r²SCAN gives ordered CuIn0.5Al0.5S2 (space group I-4) a hole mass (in the ab plane) of 1.6 m_e and a hole mass (along c) of 1.3 m_e.
r²SCAN+rVV10 predicts that Rb2Pd2Hg (space group R-3m) has a plasma frequency of 4.11 eV, a rms Fermi velocity of 7.76 ×10⁵ m/s, a resistivity times mean free path of 24.0 ×10⁻¹⁶ Ω m², a lowest plasma frequency of 2.69 eV, a highest plasma frequency of 4.66 eV and a resistivity times mean free path along best axis of 19.4 ×10⁻¹⁶ Ω m².
PBEsol predicts that Au6In5 (space group C2/m) (under uniaxial strain of -3% in the [100] direction) has a density of states within about 0.4 eV of the Fermi level of 0.327 states/eV per atom, an energy relative to the unstrained cell of 4.082 meV/atom and a uniaxial stress, positive in tension of -2.281 GPa.
r²SCAN+rVV10 gives a hexagonal LiPd(0001)/trigonal GaPO4(0001) stack, fit 2 (remark: this method failed a lab check: work of separation) a work of separation of 4.27 J/m².
r²SCAN+rVV10 with HSE06 band edges gives the monoclinic MoO2(10-1)/orthorhombic RuAs2(010) contact (remark: this method failed a lab check: a barrier's change between two metals on one substrate) an electron barrier of -0.02 eV and a hole barrier of 1.02 eV.
optB86b-vdW predicts that Ir5Co (space group P4/mmm) has a net moment of 0.0 μB/atom.
r²SCAN+rVV10 gives Tl2SeI2Br4 (space group I4/m) an electrons per atom (filled shells, Br 4p) of 5.3 and a band centre from the valence band top (filled shells, Br 4p) of -1.64 eV.
r²SCAN predicts that a (001)-oriented CrAl7 surface (space group Cmmm) has a surface energy of 1.1 J/m2.
r²SCAN predicts that FrBiCdCl6 (space group P312) has a r2SCAN gap without the coupling of 4.51 eV.
r²SCAN predicts that Cu2Ti5S10 (space group P-1) has a field gradient Vzz (Cu) of 0.94 ×10²¹ V/m², a field gradient's asymmetry (Cu) of 0.46, a quadrupole coupling size (Cu) of 5.02 MHz and a highest NQR line (Cu) of 2.60 MHz.
r²SCAN+rVV10 predicts that C3H7N3O3S (space group P2_1/c) has a mean electron mass of 10.00 m_e.
r²SCAN+rVV10 gives Ag3SnCl8 (space group C222) a mean phonon frequency (Ag) of 83 cm-1, a mean phonon frequency (Sn) of 148 cm-1 and a mean phonon frequency (Cl) of 165 cm-1.